Simulation summary

triclinic LuOsO4 [P-1] by r2SCAN -> E_form -2.31 eV per atom
orthorhombic MnFe [Imma] by r2SCAN -> CIELAB lightness L* 80, CIE 1976 a* coordinate 3, b* coordinate in CIELAB colour space 2, colour coordinate C* (CIELAB) 4